Calculated properties

According to r2SCAN meta-GGA, Cd1 N4 Zr6 [Cmcm, No. 63] has a volume of the unit cell of 651.2 Å³ and a number of atoms in the cell of 44.
At the PBEsol+D3 level, Cu1 Ga2 Li1 S2 Se2 [C2, No. 5] shows a unit-cell volume (16 atoms) of 320.3 Å³.
At the DFT (PBE) level, B6 La2 Pt9 [P6/mmm, No. 191] shows a cell volume of 266.1 Å³ and a number of formula units Z of 1.
At the r2SCAN meta-GGA level, Al3 Au3 Sr1 [Pmmn, No. 59] shows a volume of the conventional unit cell (Z = 2) of 275.2 Å³.
According to r2SCAN meta-GGA, Ga2 Mg6 Sr1 [P4/mmm, No. 123] has a cell volume (9 atoms) of 211.4 Å³.
At the r2SCAN meta-GGA level, Ca1 In1 Zn1 [P6$_3$/mmc, No. 194] shows a volume of the conventional unit cell of 142.9 Å³ and a number of formula units Z of 2.
At the DFT (PBE) level, Be2 Fe2 Lu1 Mn1 [Cmmm, No. 65] shows a volume of the conventional unit cell (12 atoms) of 151.4 Å³ and a volume per atom of 12.62 Å³.
At the r2SCAN+U level, Cr1 F6 Mg1 [R$\bar{3}$, No. 148] shows a unit cell volume (hexagonal axes) of 288.0 Å³ and a number of atoms in the cell of 24.
According to r2SCAN meta-GGA, rock-salt ZrC [Fm$\bar{3}$m, No. 225] has a cell volume of 104.6 Å³ and a number of formula units Z of 4.
At the HSE06+D3 level, Al1 Cs1 Te2 [I4/mcm, No. 140] shows a conventional cell volume (Z = 4) of 549.9 Å³.
At the r2SCAN meta-GGA level, La9 Mn2 Sn3 [P$\bar{3}$m1, No. 164] shows a unit cell volume (Z = 1) of 424.0 Å³ and a volume per atom of 30.29 Å³.
According to PET-OMat-S (machine-learned potential), Nb1 Ru2 Ti1 [Fm$\bar{3}$m, No. 225] has a cell volume V of 246.2 Å³ and a number of formula units Z of 4.
At the DFT (PBEsol) level, Zr6Ni2Li3CuAl6 [P-6] shows a cell volume (Z = 1) of 295.3 Å³.
According to DFT (PBEsol), Fe3 Ir2 Ni5 [P3m1, No. 156] has a conventional cell volume of 115.7 Å³ and a number of formula units Z of 1.
According to optPBE-vdW, In3GaN2SbP [Cm] has a unit cell volume of 347.9 Å³, a number of formula units Z of 2 and a volume per atom of 21.74 Å³.
At the HSE06 hybrid DFT level, CsS [Immm] shows a unit cell volume of 347.1 Å³ and a number of atoms in the cell of 8.
According to PET-MAD-S 1.6+D3(BJ) (machine-learned potential), F8 Li2 Lu1 Y1 [I$\bar{4}$, No. 82] has a unit cell volume of 276.6 Å³ and a number of formula units Z of 2.
According to r2SCAN meta-GGA, Ag1 Ba2 Ni1 Zn6 [Fm$\bar{3}$m, No. 225] has a unit cell volume of 911.6 Å³, a number of formula units Z of 4 and a volume per atom of 22.79 Å³.
At the DFT (PBE) level, Al1 Pb3 [Pm$\bar{3}$m, No. 221] shows a unit-cell volume (4 atoms) of 116.1 Å³ and a volume per atom of 29.01 Å³.
At the r2SCAN meta-GGA level, Nb3 Ni2 [P6$_3$/mmc, No. 194] shows a unit cell volume of 164.6 Å³ and a number of atoms in the cell of 10.
According to r2SCAN meta-GGA, Be1 Eu3 N2 O1 [P4/mmm, No. 123] has a conventional cell volume (Z = 1) of 110.7 Å³.
According to r2SCAN meta-GGA, In3 O6 W1 [C222$_1$, No. 20] has a conventional cell volume (Z = 16) of 2261 Å³ and a volume per atom of 14.13 Å³.
At the r2SCANh level, orthorhombic LaScO$_3$ [Pnma, No. 62] shows a cell volume V of 265.2 Å³, a number of formula units Z of 4 and a volume per atom of 13.26 Å³.
At the r2SCAN meta-GGA level, Mo1 N1 [P6$_3$/mmc, No. 194] shows a cell volume (8 atoms) of 79.90 Å³ and a volume per atom of 9.987 Å³.